DFT results

At the HSE06 level, the (S_O–Sc_Hf) defect complex in monoclinic hafnium oxide (space group P21/c) (remark: a level of S_O–Sc_Hf may be missing) shows a binding energy (S_O^{••••} + Sc_Hf′ → (S_O–Sc_Hf)^{•••}, isolated defects minus complex) of 1.46 eV, a binding energy (S_O^{••} + Sc_Hf′ → (S_O–Sc_Hf)^{•}, isolated defects minus complex) of 0.99 eV and a binding energy (S_O^{×} + Sc_Hf′ → (S_O–Sc_Hf)′, isolated defects minus complex) of 0.33 eV.
According to HSE06, the (F_O–Mg_Zn) defect complex in monoclinic IGZO (space group P2/m) (ordered mixed crystal) has a binding energy (F_O^{•} + Mg_Zn^{×} → (F_O–Mg_Zn)^{•}, isolated defects minus complex) of 0.08 eV.
At the HSE06 level, the (Ta_Zr–Y_Zr) defect complex in monoclinic zirconia shows a binding energy (Ta_Zr^{•} + Y_Zr^{×} → (Ta_Zr–Y_Zr)^{•}, isolated defects minus complex) of 0.11 eV, a binding energy (Ta_Zr^{•} + Y_Zr′ → (Ta_Zr–Y_Zr)^{×}, isolated defects minus complex) of 0.26 eV and a binding energy (Ta_Zr^{×} + Y_Zr′ → (Ta_Zr–Y_Zr)′, isolated defects minus complex) of 0.08 eV.
According to PBE0, the (Zn_Al–V_Al) defect complex in α-alumina (space group R-3c) (remark: Zn_Al–v_Al(-4) may not be converged; Zn_Al–v_Al can rearrange into a lower defect; v_Al can rearrange into a lower defect) has a binding energy (Zn_Al′ + V_Al′′′ → (Zn_Al–V_Al)′′′′, isolated defects minus complex) of -1.08 eV.
At the HSE06 level, Sn on Ga's site next to interstitial H in wurtzite GaN (space group P63mc) shows a binding energy (Sn_Ga^{•} + H_i^{•} → (Sn_Ga–H_i)^{••}, isolated defects minus complex) of -0.49 eV and a binding energy (Sn_Ga^{•} + H_i′ → (Sn_Ga–H_i)^{×}, isolated defects minus complex) of 0.98 eV.
At the HSE06 level, the (V_Si–F_i) defect complex in zinc-blende Si0.5Ge0.5 (space group F-43m) (ordered mixed crystal) (remark: v_Si–F_i(-1) can rearrange into a lower defect; F_i can rearrange into a lower defect) shows a binding energy (V_Si^{×} + F_i′ → (V_Si–F_i)′, isolated defects minus complex) of 1.46 eV.
According to HSE06, the (Bi_Si–Ni_i) defect complex in silicon has a binding energy (Fermi energy at the valence band edge, isolated defects minus complex) of -0.20 eV, a binding energy (Fermi energy at mid-gap, isolated defects minus complex) of -0.20 eV, a binding energy (Fermi energy at the conduction band edge, isolated defects minus complex) of -0.14 eV and a binding energy (neutral pair from neutral constituents, isolated defects minus complex) of -0.14 eV.